According to DFT-r2SCAN, Mg₄In₂N [I4₁/amd, tetragonal] has an imaginary part of the dielectric constant due to interband transitions at 3 eV of 21 and an imaginary part of the dielectric constant due to interband transitions at 5 eV of 4.2.